{"compound": "NaAsSe2", "space_group": "R-3m, rhombohedral", "method": "rMGGAC", "remark": "doubtful", "hole conductivity effective mass (directional harmonic mean) [m_e]": 0.878}
{"compound": "SrNiH6", "space_group": "R-3m, rhombohedral", "method": "AM05", "hole conductivity effective mass (directional harmonic mean) [m_e]": 0.530, "G_Hill [GPa]": 23.95, "isotropic Young's modulus in the Voigt–Reuss–Hill (VRH) scheme [GPa]": 59.29, "C11 [GPa]": 77.61, "C12 [GPa]": 18.02}
{"compound": "MgHgZn2Te4", "space_group": "P3m1, trigonal", "method": "DFT (LDA)", "hole conductivity effective mass (directional harmonic mean) [m_e]": 0.119}
{"compound": "Ba2Ca2AsBiS", "space_group": "I4mm, tetragonal", "method": "SOGGA", "hole conductivity effective mass (directional harmonic mean) [m_e]": 0.179}
{"compound": "CO2", "space_group": "Pbcn", "system": "at 4 GPa", "method": "HISS", "remark": "doubtful", "hole conductivity effective mass (directional harmonic mean) [m_e]": 2.138}
{"compound": "chalcopyrite AgGaS2", "system": "+0.8% (110) biaxial strain", "method": "DFT (r2SCAN)", "hole conductivity effective mass (directional harmonic mean) [m_e]": 0.530, "total energy per atom referenced to zero strain [meV/atom]": 0.830, "mean in-plane stress σ_∥ (positive = tensile) [GPa]": 0.854}
{"compound": "Y2C3N6", "space_group": "C2/m, monoclinic", "method": "BLYP", "remark": "doubtful", "hole conductivity effective mass (directional harmonic mean) [m_e]": 1.560}
{"compound": "TlH2N", "space_group": "P2_1/m, monoclinic", "system": "ε_biax = +1.5% in the (001) plane, all other strains zero", "method": "r2SCAN-L", "remark": "doubtful: a control may not isolate what it is meant to, or may not be quite as described", "hole conductivity effective mass (directional harmonic mean) [m_e]": 0.891}